Formula; Symmetry; Method; Remark; Result
Mn2SbN; No. 187; SevenNet-0 (machine-learned potential); not the ground state; volume of the unit cell (Z = 1) 57.30 Å³
intermetallic BaLuPd2Ga2; No. 164; optB88-vdW; -; volume of the unit cell (Z = 1) 137.6 Å³
ZnAlInSiN4; No. 82; HSE06 hybrid DFT; -; "volume of the unit cell 182.9 Å³; number of atoms in the cell 16; volume per atom 11.43 Å³"
rubidium lithium oxide (RbLiO); No. 216; DFT-LDA; -; volume of the unit cell (12 atoms) 211.3 Å³
lanthanum scandium copper silicide (LaScCuSi2); No. 119; r2SCAN meta-GGA; -; volume of the unit cell (Z = 2) 199.3 Å³
CrTiCN; Pmmm; DFT (PBE); -; volume of the unit cell (4 atoms) 37.69 Å³
rubidium lithium zirconium sulfide (Rb2Li2ZrS4); No. 1; MACE-MPA-0 (machine-learned potential); -; "volume of the unit cell 513.5 Å³; number of atoms in the cell 18"
lithium germanide (Li8Ge); No. 139; r2SCAN meta-GGA; -; volume of the unit cell (Z = 2) 325.3 Å³